DFT results

Within r²SCAN+U, by a search for non-collinear orders, Zn₂WO₄ (P4₁22) is found to have a net moment with spins free to turn of 0.00 μB per formula unit. Within r²SCAN+U, by a search for non-collinear orders, Bi2CoMnO6 (C2/c) is found to have a net moment with spins free to turn of 6.00 μB per formula unit.